Computed values

## cubic cesium hexafluoroniobate(V) (CsNbF6) [Fm-3m]
r2SCAN results
net moment per formula unit: 0.00 μB

## tetragonal MnMo2Cl6 [P4_2/mmc]
r2SCAN+U results
net moment per formula unit: 0.00 μB

## monoclinic Y2Zn2O5 [Pc]
r2SCAN results
magnetic moment: 0.00 μB/formula unit

## tetragonal YSc2Si2 [I4/mmm]
r2SCAN results
remark: the magnetic order is undecided
total spin moment: 0.18 μB/formula unit